r2SCAN+rVV10 with HSE06 band edges predicts that P63/mmc Ti(0001) on Pnma Ca2Sn(100) (remark: this method failed a lab check: a barrier's change between two metals on one substrate) has a Schottky barrier height for electrons of 0.0973 eV and a Schottky barrier height for holes of 0.282 eV.
r2SCAN with hybrid band edges gives a-Ti₀.₇Ta₀.₃O₂.₁₅ on 4H-SiC (remark: a learned potential made the glass; this method failed a lab check: barrier for electrons) a ΔEc (Ti₀.₇Ta₀.₃O₂.₁₅ minus 4H-SiC) of -0.268 eV.
r2SCAN+rVV10 with HSE06 band edges gives monolayer HfS2 on Al(100) (remark: this method failed a lab check: a barrier's change between two contacts, against spectra) a Schottky barrier height for electrons of 0.309 eV and a Schottky barrier height for holes of 1.744 eV.
r2SCAN with hybrid band edges gives a-Al₀.₉B₀.₁O₁.₂₉N₀.₁₄ on GaN (remark: a learned potential made the glass; this method failed a lab check: barrier for electrons) a ΔEc (Al₀.₉B₀.₁O₁.₂₉N₀.₁₄ minus GaN) of 2.697 eV.
r2SCAN with hybrid band edges gives a-Si₀.₉Ti₀.₁O₁.₇₁N₀.₁₉ on 4H-SiC (remark: a learned potential made the glass; this method failed a lab check: barrier for electrons) a ΔEc (Si₀.₉Ti₀.₁O₁.₇₁N₀.₁₉ minus 4H-SiC) of 2.131 eV.
r2SCAN+rVV10 with HSE06 band edges gives an Au(100) contact on FeF₂(001) (remark: this method failed a lab check: a barrier's change between two metals on one substrate) a Schottky barrier height for electrons of 2.02 eV and a Schottky barrier height for holes of 1.69 eV.
r2SCAN+rVV10 with HSE06 band edges gives Fm-3m Al(100) on C2/c Li3TaO4(001) (remark: this method failed a lab check: a barrier's change between two metals on one substrate) a Schottky barrier height for electrons of 1.68 eV and a Schottky barrier height for holes of 4.48 eV.
r2SCAN with HSE06 band edges gives WNi4 on InGaAs2(001) (remark: this method failed its lab check) a Schottky barrier height for electrons of -0.02 eV and a Schottky barrier height for holes of 0.53 eV.